Computed values

Within DFT (LDA), orthorhombic CdSbS2Cl (space group No. 62) is found to have a volume of the conventional unit cell (Z = 4) of 446.0 Å³.
monoclinic copper germanium sulphide (space group No. 9) was studied in HSEsol, where its volume of the conventional unit cell equals 431.0 Å³ and its number of atoms in the cell equals 24.
Within r²SCAN-L, cubic SnRe3 (space group No. 223) is found to have a volume of the conventional unit cell of 129.5 Å³, a number of formula units Z of 2 and a volume per atom of 16.19 Å³.
cubic Zn3Au (space group No. 221) was studied in PBE+D3(BJ), where its volume of the conventional unit cell (4 atoms) equals 58.52 Å³.
Within DFT (r2SCAN), monoclinic W2SnHfY2O12 (space group No. 7) is found to have a volume of the conventional unit cell (36 atoms) of 442.4 Å³.
Ti2SiO2 (space group I-4m2) was studied in r²SCAN+rVV10, where its volume of the conventional unit cell (Z = 2) equals 156.7 Å³.
Within PET-OMat-S (machine-learned potential), trigonal MoVAs2 (space group No. 156) is found to have a volume of the conventional unit cell of 126.6 Å³ and a number of atoms in the cell of 8.
BaSrTl4O4 (space group P2/m) was studied in vdW-DF3-opt1, where its volume of the conventional unit cell equals 212.7 Å³ and its number of atoms in the cell equals 10.